monoclinic Rb2K2V2O7 (space group C2/m) | DFT (r2SCAN) | cell volume V (Z = 2) 470.6 Å³
monoclinic Na2Se5 (space group C2/m) | DFT-PBEsol | cell volume V 338.0 Å³ | number of atoms in the cell 14
TiP2S6 (space group R3) | optB88-vdW | cell volume V (hexagonal axes, Z = 3) 598.7 Å³
orthorhombic lanthanum tantalate | WC | cell volume V 322.7 Å³ | number of formula units Z 4
orthorhombic ordered W0.25Mo0.75C (space group Imm2) | DFT-PBEsol | cell volume V 163.0 Å³ | number of atoms in the cell 16
orthorhombic trifluorophosphine (space group Ama2) | DFT (LDA) | cell volume V (16 atoms) 246.8 Å³
Cr2InGaO6 (space group Pm) | BEEF-vdW (remark: doubtful: the cells may differ in a second way, such as a distortion that only some of them made, so their differences needn't come from the stated change) | cell volume V (10 atoms) 113.5 Å³
monoclinic U2Re (space group C2/m) | DFT (r2SCAN) | cell volume V 222.1 Å³ | number of formula units Z 4 | volume per atom 18.51 Å³
AlNiCu (space group P4mm) | HISS | cell volume V (6 atoms) 72.04 Å³
InCdAs2 (space group P2/m) | PET-OMat-S (machine-learned potential) | cell volume V (Z = 1) 102.2 Å³
scheelite-type calcium tungsten oxide | DFT-PBEsol | cell volume V 307.0 Å³ | number of atoms in the cell 24
FeB-type manganese monoboride | MS2 | cell volume V 65.92 Å³ | number of formula units Z 4
orthorhombic La2BiAsO4Te2 (space group Amm2) | DFT (r2SCAN) | cell volume V 408.2 Å³ | number of formula units Z 2
rhombohedral InAlO3 (space group R32) | MACE-MPA-0+D3(BJ) (machine-learned potential) | cell volume V (hexagonal axes) 319.5 Å³ | number of formula units Z 6
Ni2WCu (space group P4/mmm) | DFT (LDA) | cell volume V (4 atoms) 46.24 Å³ | volume per atom 11.56 Å³
Au3In2 (space group P-3m1) | r²SCAN+rVV10 | cell volume V (Z = 1) 104.0 Å³